DFT results

When K2CoP4O12 (Cc) is calculated with r2SCAN+U shifted to the HSE06 gap, the refractive index n for 589 nm light polarised nearly normal to the b–c plane is 1.57, the refractive index at 589 nm at 6° to the c axis is 1.59 and the n (E ∥ b, λ = 589 nm) is 1.59.
When Tl2MnSiS4 (No. 15) is calculated with r2SCAN+rVV10 shifted to the HSE06 gap, the n(589 nm) at 4° from the a axis is 2.56, the index of refraction at 589 nm along a principal axis tilted 6° from b is 2.62 and the principal refractive index at 589 nm (axis nearly normal to the ab plane) is 2.64.
When Sr4Nb2O9 (No. 71) is calculated with r2SCAN shifted to the HSE06 gap, the RI at 589 nm (along a) is 2.03, the n (E ∥ b, λ = 589 nm) is 2.02 and the nc(589 nm) is 2.03.
When ZnSO4 (No. 62) is calculated with r2SCAN shifted to the HSE06 gap, the RI at 589 nm (along a) is 1.68, the n (E ∥ b, λ = 589 nm) is 1.70 and the nc(589 nm) is 1.68. Experimentally, ZnSO4 (Pnma) has a refractive index of 1.658 (298 K) and a refractive index of 1.669 (zinkosite, at 589 nm).
When Cs2SnBrCl3 (No. 107) is calculated with r2SCAN+rVV10 shifted to the HSE06 gap, the ordinary-ray index of refraction at a wavelength of 589 nm is 2.57 and the nc(589 nm) is 1.93.
When LiCe2GaS5 (No. 36) is calculated with r2SCAN shifted to the HSE06 gap, the RI at 589 nm (along a) is 2.64, the n (E ∥ b, λ = 589 nm) is 2.46 and the nc(589 nm) is 2.54.
When Rb3ICl2 (No. 164) is calculated with r2SCAN+rVV10 shifted to the HSE06 gap, the ordinary-ray index of refraction at a wavelength of 589 nm is 1.64 and the nc(589 nm) is 1.65.
When Y2Te3 (P-1) is calculated with r2SCAN+rVV10 shifted to the HSE06 gap, the index of refraction at 589 nm along a principal axis tilted 43° from b is 3.48, the refractive index n for 589 nm light polarised nearly normal to the b–c plane is 3.54 and the refractive index at 589 nm at 39° to the c axis is 3.60.